At the r2SCAN+rVV10 level, SrICl (No. 11) shows a closest Sr–Cl contact distance of 2.88 Å and a closest Sr–I contact distance of 3.38 Å. At the DFT (r2SCAN) level, ScZrGa (No. 194) shows a closest Sc–Ga contact distance of 2.78 Å and a distance between nearest zirconium atoms of 3.03 Å. At the r2SCAN+rVV10 level, Rb2SnSeS2 (C2/m) shows a closest Sn–S contact distance of 2.34 Å, a closest Sn–Se contact distance of 2.46 Å and a closest Rb–S contact distance of 3.21 Å. According to DFT (r2SCAN), Pt2Cu3Ga (C2/c) has a distance between nearest copper atoms of 2.35 Å, a closest Cu–Ga contact distance of 2.38 Å and a closest Pt–Cu contact distance of 2.67 Å. At the DFT (r2SCAN) level, K3Ca2HgF9 (No. 164) shows a closest Ca–F contact distance of 2.20 Å, a closest Hg–F contact distance of 2.27 Å and a closest K–F contact distance of 2.98 Å. According to DFT (r2SCAN), Ti2Pd3Au3 (No. 155) has a closest Pd–Au contact distance of 2.53 Å and a closest Ti–Pd contact distance of 2.80 Å. At the r2SCAN+U level, CsMnF4 (No. 85) shows a closest Mn–F contact distance of 1.83 Å and a closest Cs–F contact distance of 3.03 Å. According to DFT (r2SCAN), orthorhombic Co2P has a closest Co–P contact distance of 2.12 Å. According to r2SCAN+U, DyFe3(BO3)4 (P3121) has a closest B–O contact distance of 1.36 Å, a closest Fe–O contact distance of 1.97 Å and a closest Dy–O contact distance of 2.31 Å. According to DFT (r2SCAN), Mg2Ga5 (No. 139) has a distance between nearest gallium atoms of 2.57 Å and a closest Mg–Ga contact distance of 2.83 Å. According to DFT (r2SCAN), Sr9Sn3N2 (No. 164) has a closest Sr–N contact distance of 2.47 Å and a closest Sr–Sn contact distance of 3.70 Å. According to DFT (r2SCAN), YPd2Si (No. 62) has a closest Pd–Si contact distance of 2.48 Å and a closest Y–Pd contact distance of 2.96 Å. At the DFT (r2SCAN) level, Ba2SrO3 (No. 70) shows a closest Sr–O contact distance of 2.63 Å and a closest Ba–O contact distance of 2.67 Å. According to DFT (r2SCAN), MoMn4Ga (No. 216) has a distance between nearest manganese atoms of 2.37 Å, a closest Mn–Ga contact distance of 2.80 Å and a closest Mo–Mn contact distance of 2.81 Å. According to DFT (r2SCAN), ScAuIn (No. 194) has a closest Sc–Au contact distance of 2.78 Å and a distance between nearest indium atoms of 3.02 Å. At the r2SCAN+rVV10 level, C13H10Cl5NO (No. 2) shows a closest H–O contact distance of 1.03 Å, a closest C–H contact distance of 1.08 Å, a closest C–O contact distance of 1.33 Å, a closest C–N contact distance of 1.34 Å, a distance between nearest carbon atoms of 1.38 Å and a closest C–Cl contact distance of 1.71 Å. At the DFT (r2SCAN) level, Ti2WZn (P4/mmm) shows a closest Ti–W contact distance of 2.70 Å and a closest Ti–Zn contact distance of 2.77 Å. At the DFT (r2SCAN) level, Bi2PdAuO6 (No. 14) shows a closest Au–O contact distance of 2.01 Å, a closest Pd–O contact distance of 2.01 Å and a closest Bi–O contact distance of 2.22 Å. According to DFT (r2SCAN), Ag2UO2(SeO3)2 (No. 14) has a closest Se–O contact distance of 1.69 Å, a closest U–O contact distance of 1.79 Å and a closest Ag–O contact distance of 2.26 Å. According to r2SCAN+rVV10, KPrTe4 (P4/nbm) has a distance between nearest tellurium atoms of 2.79 Å, a closest Pr–Te contact distance of 3.29 Å and a closest K–Te contact distance of 3.61 Å. According to DFT (r2SCAN), Ba(BF4)F (No. 31) has a closest B–F contact distance of 1.37 Å and a closest Ba–F contact distance of 2.70 Å. At the r2SCAN+rVV10 level, KNaNpSe3 (No. 11) shows a closest Np–Se contact distance of 2.69 Å, a closest Na–Se contact distance of 2.94 Å and a closest K–Se contact distance of 3.17 Å. At the r2SCAN+rVV10 level, C24H36N2O6S2 (No. 2) shows a closest H–N contact distance of 1.03 Å, a closest C–H contact distance of 1.08 Å, a distance between nearest carbon atoms of 1.36 Å and a closest O–S contact distance of 1.46 Å. According to DFT (r2SCAN), YAgSeS (No. 166) has a closest Y–S contact distance of 2.67 Å and a closest Ag–Se contact distance of 2.73 Å. At the DFT (r2SCAN) level, CaNiSb (No. 62) shows a closest Ni–Sb contact distance of 2.59 Å and a closest Ca–Ni contact distance of 3.03 Å. According to r2SCAN+U+rVV10, C4H16Mn2N2O14P2 (No. 14) has a closest H–O contact distance of 0.98 Å, a closest N–H contact distance of 1.03 Å, a closest H–C contact distance of 1.09 Å, a closest C–O contact distance of 1.25 Å, a closest P–O contact distance of 1.52 Å and a closest Mn–O contact distance of 2.10 Å. At the DFT (r2SCAN) level, Sr2Pt3Ga5 (Ibam) shows a closest Pt–Ga contact distance of 2.53 Å and a closest Sr–Ga contact distance of 3.20 Å. According to DFT (r2SCAN), La4CoSi (No. 2) has a closest La–Co contact distance of 2.38 Å and a closest La–Si contact distance of 3.09 Å. According to DFT (r2SCAN), In7Te (Fm-3m) has a distance between nearest indium atoms of 3.41 Å and a closest In–Te contact distance of 3.41 Å. At the DFT (r2SCAN) level, RuOsTe4 (No. 10) shows a closest Os–Te contact distance of 2.64 Å and a closest Ru–Te contact distance of 2.64 Å. At the r2SCAN+U level, CoRuIr2O8 (No. 65) shows a closest Ir–O contact distance of 1.91 Å, a closest Ru–O contact distance of 1.95 Å and a closest Co–O contact distance of 1.97 Å. According to DFT (r2SCAN), La3Mg2Ge4 (No. 12) has a closest Mg–Ge contact distance of 2.61 Å, a distance between nearest germanium atoms of 2.62 Å and a closest La–Ge contact distance of 3.07 Å.